Task: estimate the DFT-r2SCAN result for KYP4O12 (potassium yttrium polyphosphate) (space group C2/c, monoclinic).
Answer: shear modulus 32.0 GPa, Young's modulus 75.0 GPa, Poisson ratio 0.17, density 3.14 g/cm³, hydrostatic bulk modulus 36.7 GPa and universal anisotropy index 0.51

Task: estimate the DFT-HSE06 result for CaNiSn (space group P4/nmm).
Answer: calculated band gap 0.00 eV

Task: estimate the r2SCAN+U shifted to the HSE06 gap result for VCaAs2O7 (space group P21/c, monoclinic).
Answer: refractive index at long wavelengths 1.85, electronic permittivity 3.41, refractive index at 589 nm 1.88, birefringence at long wavelengths 0.069, birefringence at 589 nm 0.073 and Abbe number 33

Task: estimate the r2SCAN+rVV10 with HSE06 band edges result for Br on Se's site in CuTiPSe5 (space group P-1) (site 2i at 0.06 0.23 0.53).
Answer: zero phonon line (electron capture at charge +1) 0.67 eV, relaxation energy (electron capture at charge +1) 0.20 eV, mean phonon energy (electron capture at charge +1) 24 meV, lower bound on the Huang Rhys factor (electron capture at charge +1) 8.4, classical barrier to nonradiative capture (electron capture at charge +1) 0.26 eV and emission peak if radiative (electron capture at charge +1) 0.46 eV

Task: estimate the DFT-r2SCAN result for SrBiO4B (space group P21/c, monoclinic).
Answer: electron effective mass 1.10 m_e

Task: estimate the DFT-r2SCAN result for Au3Rh2Ca8 (space group Cmmm, orthorhombic).
Answer: states at Fermi level with spin-orbit coupling 0.36 per eV per atom

Task: estimate the r2SCAN+rVV10 result for AlPSe2S2 (space group P1, triclinic).
Answer: elastic constant (C44) 31.3 GPa, elastic constant (C55) 30.8 GPa, elastic constant (C66) 15.4 GPa, elastic constant (C14) 2.0 GPa, elastic constant (C15) -2.7 GPa and elastic constant (C16) -1.7 GPa

Task: estimate the r2SCAN+rVV10 result for SnBi2Se4 (space group Cmcm, orthorhombic).
Answer: shear modulus 10.4 GPa, Young's modulus 29.0 GPa, Poisson ratio 0.39, density 7.07 g/cm³, hydrostatic bulk modulus 43.0 GPa and universal anisotropy index 25

Q: What does r2SCAN with HSE06 band edges give for Be vacancy in CdBeS2 (space group Pna21) (remark: further charges may be stable)?
A: The zero phonon line (electron capture at charge -1) is 2.07 eV, the relaxation energy (electron capture at charge -1) is 0.52 eV, the mean phonon energy (electron capture at charge -1) is 37 meV, the lower bound on the Huang Rhys factor (electron capture at charge -1) is 13.9, the classical barrier to nonradiative capture (electron capture at charge -1) is 1.16 eV and the emission peak if radiative (electron capture at charge -1) is 1.55 eV.

Task: estimate the r2SCAN+rVV10 result for Zn2TeO3Cl2 (space group Pccn, orthorhombic).
Answer: electrons per atom (filled shells, Cl 3p) 5.7, band centre from the valence band top (filled shells, Cl 3p) -1.64 eV, electrons per atom (filled shells, O 2p) 5.1 and band centre from the valence band top (filled shells, O 2p) -2.93 eV

Task: estimate the r2SCAN+rVV10 result for Al (100) grown on BiInO3 (100) (remark: this method failed a lab check: work of separation).
Answer: work of separation 2.14 J/m²

Task: estimate the DFT-r2SCAN result for CoHC5O4 (space group C2/m).
Answer: magnetic moment 0.27 μB/atom

Q: What does r2SCAN+U give for MnAg6F12 (space group R-3, rhombohedral)?
A: The bulk modulus is 63 GPa.

Task: estimate the r2SCAN+rVV10 result for C20H32Cl2MnN4O12 (space group P-1, triclinic).
Answer: formation energy -0.45 eV/atom

Task: estimate the DFT-r2SCAN result for Ca2RhPtN (space group P4/mmm).
Answer: electrons per atom (filled shells, Rh 4d) 8.0, band centre from the Fermi level (filled shells, Rh 4d) -2.68 eV, electrons per atom (filled shells, Pt 5d) 9.5, band centre from the Fermi level (filled shells, Pt 5d) -1.99 eV, electrons per atom (filled shells, N 2p) 4.3 and band centre from the Fermi level (filled shells, N 2p) -4.54 eV

Task: estimate the DFT-r2SCAN result for Ag4AuZn10 (space group C2/m).
Answer: unscreened plasma energy of free electrons 7.93 eV, least unscreened plasma energy over polarisations 7.60 eV, lowest plasmon 9.64 eV, plasmonic quality −ε1/ε2 at 633 nm 2.1, sunlight absorbed by an opaque piece 18 % and daylight through a 10 nm film 30 %